{"compound": "SnSi3O8", "space_group": "Pmmm", "method": "LDA", "lowest optical-branch frequency at the BZ center (negative for an imaginary mode) [cm-1]": 133.9}
{"compound": "SrZnOTe", "space_group": "P63mc", "method": "r2SCAN+D3(BJ)-ATM", "lowest optical-branch frequency at the BZ center (negative for an imaginary mode) [cm-1]": 44.85, "orientationally averaged electronic relative permittivity ε_r,∞": 5.472, "long-wavelength index of refraction (isotropic average)": 2.339, "refractive index difference n_e − n_o": -0.305}
{"compound": "AuCuIn2Te4", "space_group": "I-42m", "method": "rev-vdW-DF2", "lowest optical-branch frequency at the BZ center (negative for an imaginary mode) [cm-1]": -39.67}
{"compound": "Li6NO5I", "space_group": "F-43m", "method": "r²SCAN", "lowest optical-branch frequency at the BZ center (negative for an imaginary mode) [cm-1]": 136.9, "orientationally averaged electronic relative permittivity ε_r,∞": 3.021, "long-wavelength index of refraction (isotropic average)": 1.738, "refractive index difference n_e − n_o": 0.000}
{"compound": "Sr2HfSnO6", "space_group": "C2/m", "system": "fixed Sr2TiSnO6 cell", "method": "r2SCAN+D3(BJ)-ATM", "lowest optical-branch frequency at the BZ center (negative for an imaginary mode) [cm-1]": 82.84, "orientationally averaged electronic relative permittivity ε_r,∞": 3.902, "long-wavelength index of refraction (isotropic average)": 1.975}
{"compound": "Y6BiO12", "space_group": "R-3", "method": "PBEsol", "lowest optical-branch frequency at the BZ center (negative for an imaginary mode) [cm-1]": 124.9}
{"compound": "AlB2-type CaSi2", "system": "at a pressure of 10 GPa", "method": "HSE06", "lowest optical-branch frequency at the BZ center (negative for an imaginary mode) [cm-1]": 57.88}
{"compound": "NaHS", "space_group": "P21/m", "method": "PET-MAD-S 1.6+D3(BJ) (machine-learned potential)", "lowest optical-branch frequency at the BZ center (negative for an imaginary mode) [cm-1]": 79.53}
{"compound": "MgCu2GeTe4", "space_group": "I-42m", "system": "+4.5% biaxial strain parallel to (001), zero out-of-plane strain", "method": "MACE-MPA-0 (machine-learned potential)", "lowest optical-branch frequency at the BZ center (negative for an imaginary mode) [cm-1]": 55.63}
{"compound": "ZrTi3Ge2", "space_group": "I4mm", "method": "HSE06", "lowest optical-branch frequency at the BZ center (negative for an imaginary mode) [cm-1]": 117.9}
{"compound": "La2PtCu", "space_group": "Amm2", "system": "-3.6% biaxial strain parallel to (100), zero out-of-plane strain", "method": "r²SCAN", "lowest optical-branch frequency at the BZ center (negative for an imaginary mode) [cm-1]": 73.95}
{"compound": "C10H8N2S", "space_group": "P-1", "system": "at a pressure of 4.5 GPa", "method": "rVV10", "lowest optical-branch frequency at the BZ center (negative for an imaginary mode) [cm-1]": 80.92}
{"compound": "CuZr2Sb3", "space_group": "P-4m2", "method": "r²SCAN", "lowest optical-branch frequency at the BZ center (negative for an imaginary mode) [cm-1]": 67.24}
{"compound": "chalcopyrite MgSiN2", "space_group": "I-42d", "method": "PET-MAD-S 1.6 (machine-learned potential)", "lowest optical-branch frequency at the BZ center (negative for an imaginary mode) [cm-1]": 295.8}
{"compound": "Zr2Sn", "space_group": "I4/mcm", "method": "PBEsol", "lowest optical-branch frequency at the BZ center (negative for an imaginary mode) [cm-1]": 72.63}
{"compound": "ZrTaPd8", "space_group": "Cmmm", "method": "MACE-MPA-0 (machine-learned potential)", "lowest optical-branch frequency at the BZ center (negative for an imaginary mode) [cm-1]": 76.70}